Calculations on orthorhombic MgCdCo<sub>2</sub>F<sub>8</sub> (Cmmm) with r²SCAN+U yield a field gradient Vzz (Mg) of 0.33 ×10²¹ V/m², a field gradient's asymmetry (Mg) of 0.99, a quadrupole coupling size (Mg) of 1.60 MHz, a highest NQR line (Mg) of 0.425 MHz, a field gradient Vzz (Cd) of 7.39 ×10²¹ V/m² and a field gradient's asymmetry (Cd) of 0.07.
With r²SCAN+rVV10, we obtain for monoclinic BiCmBr<sub>6</sub> (C2) a field gradient Vzz (Bi) of -0.25 ×10²¹ V/m², a field gradient's asymmetry (Bi) of 0.59, a quadrupole coupling size (Bi) of 2.55 MHz and a highest NQR line (Bi) of 0.413 MHz.
With r²SCAN+rVV10, we obtain for Sr3Sb2O (Pbam) a field gradient Vzz (O) of 1.05 ×10²¹ V/m², a field gradient's asymmetry (O) of 1, a quadrupole coupling size (O) of 0.651 MHz and a highest NQR line (O) of 0.172 MHz.
With DFT (r2SCAN), we obtain for hexagonal YNiCu (P-6m2) a field gradient Vzz (Y) of -3.59 ×10²¹ V/m², a field gradient's asymmetry (Y) of 0.00, a field gradient Vzz (Ni) of 2.42 ×10²¹ V/m², a field gradient's asymmetry (Ni) of 0.00, a quadrupole coupling size (Ni) of 9.48 MHz and a highest NQR line (Ni) of 4.74 MHz.
With DFT (r2SCAN), we obtain for orthorhombic Ti<sub>6</sub>Zn<sub>5</sub>Sn (Cmmm) a field gradient Vzz (Sn) of -13.3 ×10²¹ V/m² and a field gradient's asymmetry (Sn) of 0.04.
With r²SCAN+rVV10, we obtain for orthorhombic Ra(NH<sub>3</sub>)<sub>2</sub>(BH<sub>4</sub>)<sub>2</sub> (Pnc2) a field gradient Vzz (Ra) of 22.3 ×10²¹ V/m², a field gradient's asymmetry (Ra) of 0.55, a field gradient Vzz (B) of -0.22 ×10²¹ V/m², a field gradient's asymmetry (B) of 0.89, a quadrupole coupling size (B) of 0.213 MHz and a highest NQR line (B) of 0.120 MHz.
Calculations on tetragonal Pt<sub>9</sub>In<sub>2</sub>Al (P4/mmm) with DFT (r2SCAN) yield a field gradient Vzz (In) of 1.35 ×10²¹ V/m², a field gradient's asymmetry (In) of 0.00, a quadrupole coupling size (In) of 25.2 MHz, a highest NQR line (In) of 4.20 MHz, a field gradient Vzz (Al) of -0.40 ×10²¹ V/m² and a field gradient's asymmetry (Al) of 0.00.
Calculations on triclinic C<sub>14</sub>H<sub>26</sub>AuF<sub>6</sub>N<sub>10</sub>Ni<sub>2</sub>O<sub>4</sub>P (P-1) with r²SCAN+rVV10 yield a field gradient Vzz (Ni) of -0.97 ×10²¹ V/m², a field gradient's asymmetry (Ni) of 0.26, a quadrupole coupling size (Ni) of 3.81 MHz, a highest NQR line (Ni) of 1.93 MHz, a field gradient Vzz (P) of -0.43 ×10²¹ V/m² and a field gradient's asymmetry (P) of 0.27.
Calculations on triclinic Ca<sub>10</sub>AlTi<sub>8</sub>TaSi<sub>10</sub>O<sub>50</sub> (P-1) with DFT (r2SCAN) yield a field gradient Vzz (Al) of -2.99 ×10²¹ V/m², a field gradient's asymmetry (Al) of 0.33, a quadrupole coupling size (Al) of 10.6 MHz, a highest NQR line (Al) of 3.11 MHz, a field gradient Vzz (Ta) of -54.6 ×10²¹ V/m² and a field gradient's asymmetry (Ta) of 0.23.
Calculations on tetragonal CoTiTaO<sub>6</sub> (P4<sub>2</sub>nm) with r²SCAN+U yield a field gradient Vzz (Co) of -2.59 ×10²¹ V/m², a field gradient's asymmetry (Co) of 0.57, a quadrupole coupling size (Co) of 26.3 MHz, a highest NQR line (Co) of 5.45 MHz, a field gradient Vzz (Ti) of 1.95 ×10²¹ V/m² and a field gradient's asymmetry (Ti) of 0.82.
Calculations on orthorhombic BaPdIn<sub>4</sub> (Cmcm) with DFT (r2SCAN) yield a field gradient Vzz (Ba) of 6.19 ×10²¹ V/m², a field gradient's asymmetry (Ba) of 0.52, a quadrupole coupling size (Ba) of 35.3 MHz and a highest NQR line (Ba) of 18.4 MHz.
Calculations on hexagonal YAl<sub>2</sub> (yttrium dialuminide) (P6<sub>3</sub>/mmc) with DFT (r2SCAN) yield a field gradient Vzz (Y) of -0.61 ×10²¹ V/m² and a field gradient's asymmetry (Y) of 0.00.
With DFT (r2SCAN), we obtain for hexagonal SrMg<sub>3</sub>Rh<sub>2</sub> (P6/mmm) a field gradient Vzz (Rh) of -6.65 ×10²¹ V/m² and a field gradient's asymmetry (Rh) of 0.59.
With r²SCAN+rVV10, we obtain for Ti3NbSe8 (R-3m) a field gradient Vzz (Ti) of -2.85 ×10²¹ V/m², a field gradient's asymmetry (Ti) of 0.33, a quadrupole coupling size (Ti) of 17.0 MHz, a highest NQR line (Ti) of 3.61 MHz, a field gradient Vzz (Nb) of -5.60 ×10²¹ V/m² and a field gradient's asymmetry (Nb) of 0.00.
With DFT (r2SCAN), we obtain for LiAm2O3 (Immm) a field gradient Vzz (Li) of -0.45 ×10²¹ V/m², a field gradient's asymmetry (Li) of 0.98, a quadrupole coupling size (Li) of 0.434 MHz and a highest NQR line (Li) of 0.249 MHz.
Calculations on cubic Fe<sub>3</sub>RhO (Pm-3m) with DFT (r2SCAN) yield a field gradient Vzz (Fe) of -0.28 ×10²¹ V/m², a field gradient's asymmetry (Fe) of 0.00, a field gradient Vzz (Rh) of 0.00 ×10²¹ V/m² and a field gradient Vzz (O) of 0.00 ×10²¹ V/m².
Calculations on tetragonal ordered Sr<sub>0.2</sub>Ca<sub>0.8</sub>Sn<sub>3</sub> (P4/mmm) with DFT (r2SCAN) yield a field gradient Vzz (Sr) of 0.91 ×10²¹ V/m², a field gradient's asymmetry (Sr) of 0.00, a quadrupole coupling size (Sr) of 6.74 MHz and a highest NQR line (Sr) of 1.12 MHz.
Calculations on monoclinic Na<sub>2</sub>PdIn<sub>2</sub>O<sub>6</sub> (C2/m) with DFT (r2SCAN) yield a field gradient Vzz (Na) of -1.16 ×10²¹ V/m², a field gradient's asymmetry (Na) of 0.32, a quadrupole coupling size (Na) of 2.91 MHz, a highest NQR line (Na) of 1.48 MHz, a field gradient Vzz (In) of 8.40 ×10²¹ V/m² and a field gradient's asymmetry (In) of 0.14.
With DFT (r2SCAN), we obtain for orthorhombic Ni<sub>3</sub>Cu<sub>3</sub>Al<sub>2</sub> (Pmmm) a field gradient Vzz (Al) of 0.36 ×10²¹ V/m², a field gradient's asymmetry (Al) of 0.34, a quadrupole coupling size (Al) of 1.29 MHz and a highest NQR line (Al) of 0.380 MHz.
Calculations on hexagonal Zr<sub>4</sub>SnC<sub>2</sub>Te (P-6m2) with DFT (r2SCAN) yield a field gradient Vzz (Sn) of -31.9 ×10²¹ V/m², a field gradient's asymmetry (Sn) of 0.00, a field gradient Vzz (C) of 0.15 ×10²¹ V/m², a field gradient's asymmetry (C) of 0.00, a field gradient Vzz (Te) of 11.4 ×10²¹ V/m² and a field gradient's asymmetry (Te) of 0.00.
Calculations on orthorhombic BaMnS<sub>3</sub> (Pnma) with DFT (r2SCAN) yield a field gradient Vzz (Ba) of 8.13 ×10²¹ V/m², a field gradient's asymmetry (Ba) of 0.15, a quadrupole coupling size (Ba) of 46.4 MHz, a highest NQR line (Ba) of 23.3 MHz, a field gradient Vzz (Mn) of -1.05 ×10²¹ V/m² and a field gradient's asymmetry (Mn) of 0.17.
With r²SCAN+rVV10, we obtain for C15H15IN2O4 (Cc) a field gradient Vzz (I) of 108 ×10²¹ V/m², a field gradient's asymmetry (I) of 0.05, a quadrupole coupling size (I) of 1797 MHz and a highest NQR line (I) of 539 MHz.
Calculations on orthorhombic La<sub>11</sub>Mg<sub>9</sub>Ag<sub>4</sub> (Cmmm) with DFT (r2SCAN) yield a field gradient Vzz (Ag) of 9.76 ×10²¹ V/m² and a field gradient's asymmetry (Ag) of 0.34.
With DFT (r2SCAN), we obtain for tetragonal NbIr<sub>4</sub>Zn<sub>3</sub> (P4/mmm) a field gradient Vzz (Nb) of -0.62 ×10²¹ V/m², a field gradient's asymmetry (Nb) of 0.00, a quadrupole coupling size (Nb) of 4.83 MHz and a highest NQR line (Nb) of 0.806 MHz.
Calculations on trigonal KBaVF<sub>6</sub> (P3m1) with r²SCAN+U yield a field gradient Vzz (K) of -0.57 ×10²¹ V/m², a field gradient's asymmetry (K) of 0.00, a quadrupole coupling size (K) of 0.830 MHz, a highest NQR line (K) of 0.415 MHz, a field gradient Vzz (Ba) of -3.58 ×10²¹ V/m² and a field gradient's asymmetry (Ba) of 0.00.
With r²SCAN+U, we obtain for BaLuCo4O7 (Pna21) a field gradient Vzz (Ba) of 6.05 ×10²¹ V/m², a field gradient's asymmetry (Ba) of 0.74, a quadrupole coupling size (Ba) of 34.5 MHz, a highest NQR line (Ba) of 18.8 MHz, a field gradient Vzz (Lu) of 7.64 ×10²¹ V/m² and a field gradient's asymmetry (Lu) of 0.99.
Calculations on CaNi3P2 (C2/m) with DFT (r2SCAN) yield a field gradient Vzz (Ca) of -1.09 ×10²¹ V/m², a field gradient's asymmetry (Ca) of 0.15, a quadrupole coupling size (Ca) of 1.07 MHz and a highest NQR line (Ca) of 0.229 MHz.
With DFT (r2SCAN), we obtain for monoclinic La<sub>3</sub>Ge<sub>4</sub>Si<sub>2</sub> (C2/m) a field gradient Vzz (Si) of -3.35 ×10²¹ V/m² and a field gradient's asymmetry (Si) of 0.31.
Calculations on tetragonal Ba<sub>2</sub>CuIrO<sub>6</sub> (I4/mmm) with r²SCAN+U yield a field gradient Vzz (Ba) of 0.28 ×10²¹ V/m², a quadrupole coupling size (Ba) of 1.62 MHz, a highest NQR line (Ba) of 0.810 MHz, a field gradient Vzz (Cu) of -21.2 ×10²¹ V/m² and a field gradient's asymmetry (Cu) of 0.01.
With DFT (r2SCAN), we obtain for orthorhombic BaAu<sub>5</sub>In<sub>2</sub> (Immm) a field gradient Vzz (Ba) of 7.63 ×10²¹ V/m², a field gradient's asymmetry (Ba) of 0.45, a quadrupole coupling size (Ba) of 43.5 MHz, a highest NQR line (Ba) of 22.5 MHz, a field gradient Vzz (In) of 12.5 ×10²¹ V/m² and a field gradient's asymmetry (In) of 0.85.
With DFT (r2SCAN), we obtain for Cs2CaPuO6 (Fm-3m) a field gradient Vzz (Cs) of 0.00 ×10²¹ V/m², a field gradient Vzz (Ca) of 0.00 ×10²¹ V/m², a field gradient Vzz (Pu) of 0.00 ×10²¹ V/m², a field gradient Vzz (O) of 5.58 ×10²¹ V/m², a field gradient's asymmetry (O) of 0.00 and a quadrupole coupling size (O) of 3.45 MHz.
Calculations on spinel Co<sub>2</sub>FeS<sub>4</sub> with DFT (r2SCAN) yield a field gradient Vzz (Co) of -2.15 ×10²¹ V/m², a field gradient's asymmetry (Co) of 0.10, a quadrupole coupling size (Co) of 21.8 MHz, a highest NQR line (Co) of 4.66 MHz, a field gradient Vzz (Fe) of 13.3 ×10²¹ V/m² and a field gradient's asymmetry (Fe) of 0.00.